Simulation summary

PBEsol predicts that stannite Cu2HgSiTe4 (I-42m, No. 121) has a unit cell volume of 438.0 Å³ and a number of formula units Z of 2.
r2SCAN predicts that cesium thallium potassium sulfide (Cs3TlK4S4) (Pm, No. 6) has a unit cell volume of 409.0 Å³ and a number of formula units Z of 1.
PBEsol predicts that scandium tantalum oxide (ScTaO4) (I4_1md, No. 109) has a unit cell volume of 281.1 Å³, a number of formula units Z of 4 and a volume per atom of 11.71 Å³.
r2SCAN predicts that Sc6Bi2SbS3 (C2/m, No. 12) has a unit cell volume of 521.3 Å³ and a number of formula units Z of 2.
r2SCAN predicts that the Li-Ni-Zn compound Li4Ni3Zn3 (R-3m, No. 166) has a unit cell volume (hexagonal axes) of 365.4 Å³, a number of atoms in the cell of 30 and a volume per atom of 12.18 Å³.
r2SCAN predicts that the Sr-Ni-In compound Sr6NiIn2 (P-62m, No. 189) has a unit-cell volume of 335.9 Å³ and a number of formula units Z of 1.
LDA gives the Ti-Mo-Co compound Ti3Mo3Co7 (R3m, No. 160) a volume of the unit cell (hexagonal axes) of 468.1 Å³, a number of atoms in the cell of 39 and a volume per atom of 12.00 Å³.
r2SCAN gives silver iridium sulfide (AgIrS2) (P-3m1, No. 164) a cell volume V of 70.12 Å³ and a number of formula units Z of 1.
BEEF-vdW predicts that the Sc-Ru-Pd compound Sc2RuPd (P4/mmm, No. 123) has a unit-cell volume (Z = 1) of 69.72 Å³ and a volume per atom of 17.43 Å³.
rev-vdW-DF2 gives SnBiSbTe4 (R3m, No. 160) a unit cell volume (hexagonal axes) of 699.6 Å³ and a number of atoms in the cell of 21.
r2SCAN+rVV10 predicts that La3Fe2N3P2 (I4/mmm, No. 139) has a volume of the unit cell (20 atoms) of 303.4 Å³.
PET-OMAD-S (machine-learned potential) gives the Co-Al compound CoAl (P2_13, No. 198) a volume of the conventional unit cell of 93.70 Å³ and a number of atoms in the cell of 8.